Calculated properties

Ta2C in P-31m
functional: HISS
volume of the unit cell: 122.4 Å³
number of formula units Z: 3
volume per atom: 13.60 Å³

bcc gold
functional: RPBE
volume of the unit cell (2 atoms): 37.36 Å³